LiCuO2 in C2/m / HSE06 hybrid DFT / calculated minimum vertical gap between the valence and conduction bands: 2.81 eV
MgNi3B2 in P6422 / r2SCAN meta-GGA / average linear thermal expansion coefficient at 100 K: 3.6 10⁻⁶/K / average linear thermal expansion coefficient at 200 K: 7.5 10⁻⁶/K / average linear thermal expansion coefficient at 300 K: 9.3 10⁻⁶/K / average linear thermal expansion coefficient at 400 K: 10.2 10⁻⁶/K / average linear thermal expansion coefficient at 500 K: 10.7 10⁻⁶/K / average linear thermal expansion coefficient at 700 K: 11.3 10⁻⁶/K
cubic potassium metaaluminate / r2SCAN meta-GGA / magnetization M: 0.00 μ_B/atom
Ti4C3N in R-3m / r2SCAN meta-GGA / volume per atom: 10.0 Å3/atom